Simulation summary

r²SCAN gives Ta3NbO10 (Cm, monoclinic) a cell volume of 387.8 Å³, a number of formula units Z of 2 and a volume per atom of 13.85 Å³.

r²SCAN gives TiMn3Co8Si4 (Pm-3m, cubic) a unit cell volume (16 atoms) of 177.4 Å³ and a volume per atom of 11.09 Å³.

r2SCAN+U predicts that Co(IO3)2 (P3) has a volume of the conventional unit cell (Z = 1) of 129.9 Å³ and a volume per atom of 14.43 Å³.

GGA-PBEsol predicts that chalcopyrite CuAlSe2 (I-42d, tetragonal) has a conventional cell volume (Z = 4) of 342.6 Å³.

LDA predicts that C1b MnPtSb has a conventional cell volume (Z = 4) of 228.8 Å³.

vdW-DF gives TiOsIrAl (F-43m, cubic) a unit cell volume (Z = 4) of 235.9 Å³.

CHGNet 0.3.0 (machine-learned potential) gives FeNi4 (C2/m, monoclinic) a unit-cell volume of 108.5 Å³, a number of formula units Z of 2 and a volume per atom of 10.85 Å³.

r2SCAN+rVV10 predicts that MnBr3 (Fddd, orthorhombic) has a cell volume V (Z = 16) of 1755 Å³.

r²SCAN gives Ta5Os8Ir27 (P-6m2, hexagonal) a unit cell volume (40 atoms) of 580.0 Å³.

r²SCAN gives LuRh2Sb (Fm-3m, cubic) a cell volume (Z = 4) of 279.5 Å³.

PET-OMat-S (machine-learned potential) gives Cu2InSn (Cmmm, orthorhombic) (remark: doubtful: it relaxed to a cell whose proportions differ from the given one's by over 8%) a volume of the unit cell (8 atoms) of 146.5 Å³ and a volume per atom of 18.31 Å³.

GGA-PBEsol predicts that CrNiIrPt (Pmmm, orthorhombic) has a volume of the conventional unit cell of 51.63 Å³ and a number of formula units Z of 1.

LDA predicts that In5P4As (I-4m2, tetragonal) has a cell volume of 508.5 Å³ and a number of formula units Z of 2.

MACE-MPA-0 (machine-learned potential) predicts that Cd2Sn3O8 (C2/m) has a cell volume V (Z = 2) of 369.0 Å³.

PET-OMAD-S (machine-learned potential) gives SrTl2AsP (P1, triclinic) a unit cell volume (Z = 3) of 424.2 Å³.

GGA-PBE predicts that MoP (P63/mmc, hexagonal) has a unit cell volume of 58.24 Å³ and a number of atoms in the cell of 4.

r2SCAN+rVV10 predicts that CaSnTe2 (R-3m, rhombohedral) has a unit cell volume (hexagonal axes, Z = 6) of 771.6 Å³ and a volume per atom of 32.15 Å³.

r²SCAN predicts that La6VN (P-1, triclinic) has a cell volume V (Z = 2) of 496.5 Å³ and a volume per atom of 31.03 Å³.

r²SCAN predicts that MgPd14Al (P4/mmm, tetragonal) has a unit-cell volume of 237.6 Å³, a number of formula units Z of 1 and a volume per atom of 14.85 Å³.

revPBE+D3(BJ) gives PbGe3 (P3m1, trigonal) a unit cell volume (Z = 2) of 221.2 Å³.

rigid-ion Morse (force field) gives Sn3SiO8 (Immm, orthorhombic) a cell volume V (24 atoms) of 265.3 Å³.

GGA-PBE gives cubic TaC a unit cell volume (Z = 4) of 89.65 Å³.

r2SCAN+rVV10 predicts that Hf5ZnTe2 (I4/mcm, tetragonal) has a unit-cell volume (Z = 4) of 647.4 Å³ and a volume per atom of 20.23 Å³.

PET-OMAD-S (machine-learned potential) gives NbV5C3 (P31m, trigonal) a unit cell volume (9 atoms) of 100.2 Å³ and a volume per atom of 11.13 Å³.